According to r2SCAN with HSE06 band edges, N on O's site in LuTaO4 (I41/a) (remark: further charges may be stable) has a number of unpaired spins in charge state +3 of 0.00, a number of unpaired spins in charge state +2 of 1 and a number of unpaired spins in charge state -1 of 0.00. At the r2SCAN with HSE06 band edges level, Cu on Ge's site in SrCu2GeS4 (P3221) shows a number of unpaired spins in charge state -2 of 1 and a number of unpaired spins in charge state -3 of 0.00. At the r2SCAN+rVV10 with HSE06 band edges level, tantalum at the hafnium position (TaHf) in 1T-HfS2 shows a number of unpaired spins in charge state +1 of 0.00 and a number of unpaired spins in charge state 0 of 1. At the r2SCAN with HSE06 band edges level, nitrogen on the aluminum site (NAl) in indium aluminum nitride In2AlN3 (Cmc2_1) (remark: further charges may be stable) shows a number of unpaired spins in charge state +2 of 0.00 and a number of unpaired spins in charge state +1 of 1. At the r2SCAN with HSE06 band edges level, lithium at the strontium position (LiSr) in pseudowollastonite-type SrSiO3 (on the 8f position with (x, y, z) = (0.09, 0.24, 0.5)) (remark: further charges may be stable) shows a number of unpaired spins in charge state 0 of 1 and a number of unpaired spins in charge state -1 of 0.00. According to r2SCAN with HSE06 band edges, nitrogen at the oxygen position (NO) in strontium hafnium oxide Sr2Hf3O8 (C2/m) (Wyckoff site 4i, x = 0.1, y = 0, z = 0.41) (remark: further charges may be stable) has a number of unpaired spins in charge state +3 of 0.00, a number of unpaired spins in charge state +2 of 1, a number of unpaired spins in charge state 0 of 1 and a number of unpaired spins in charge state -1 of 0.00. According to r2SCAN with HSE06 band edges, Ta vacancy in Zn2TaN3 (Cmc21) (remark: further charges may be stable) has a number of unpaired spins in charge state +1 of 0.00, a number of unpaired spins in charge state 0 of 1, a number of unpaired spins in charge state -1 of 0.00, a number of unpaired spins in charge state -3 of 2 and a number of unpaired spins in charge state -4 of 1. At the r2SCAN with HSE06 band edges level, thallium at the lead position (TlPb) in NaPbB5O9 (P2_1/c) shows a number of unpaired spins in charge state +1 of 0.00, a number of unpaired spins in charge state 0 of 1 and a number of unpaired spins in charge state -1 of 0.00. According to r2SCAN with HSE06 band edges, interstitial H in Cu4SnP10 (R3m) has a number of unpaired spins in charge state +1 of 0.00, a number of unpaired spins in charge state 0 of 1 and a number of unpaired spins in charge state -1 of 0.00. According to r2SCAN with HSE06 band edges, Al on C's site in B4C (Cm) (site 2a at 0.82 0 0.7) has a number of unpaired spins in charge state +1 of 0.00 and a number of unpaired spins in charge state 0 of 1. At the r2SCAN with HSE06 band edges level, lanthanum at the silicon position (LaSi) in 3C-SiC (F-43m) shows a number of unpaired spins in charge state +2 of 1, a number of unpaired spins in charge state +1 of 0.00, a number of unpaired spins in charge state 0 of 1 and a number of unpaired spins in charge state -1 of 0.00. At the r2SCAN+rVV10 with HSE06 band edges level, chlorine at the selenium position (ClSe) in TeSe5 (C2) (4c lattice site at (0.11, 0.62, 0.82) in reduced coordinates) shows a number of unpaired spins in charge state +1 of 0.00, a number of unpaired spins in charge state 0 of 1 and a number of unpaired spins in charge state -1 of 0.00. According to r2SCAN with HSE06 band edges, vanadium at the zirconium position in copper zirconium sulfide Cu4Zr7S16 (R3m) (Wyck. 9b, frac. coords. 0.16 0.84 0.39) has a number of unpaired spins in charge state +1 of 0.00, a number of unpaired spins in charge state 0 of 1 and a number of unpaired spins in charge state -1 of 2. According to r2SCAN with HSE06 band edges, a rhodium-site vacancy (VRh) in protactinium rhodium antimonide Pa3Rh3Sb4 (I-43d) (remark: further charges may be stable) has a number of unpaired spins in charge state +1 of 0.00, a number of unpaired spins in charge state 0 of 1 and a number of unpaired spins in charge state -1 of 2. According to r2SCAN with HSE06 band edges, chromium at the scandium position (CrSc) in ScAlO3 perovskite has a number of unpaired spins in charge state +3 of 0.00, a number of unpaired spins in charge state +2 of 1, a number of unpaired spins in charge state +1 of 2, a number of unpaired spins in charge state 0 of 3, a number of unpaired spins in charge state -1 of 4 and a number of unpaired spins in charge state -2 of 5. According to r2SCAN with HSE06 band edges, a calcium self-interstitial (Ca_i) in CaMg3(CO3)4 (R32) (remark: further charges may be stable) has a number of unpaired spins in charge state +2 of 0.00, a number of unpaired spins in charge state +1 of 1 and a number of unpaired spins in charge state 0 of 0.00.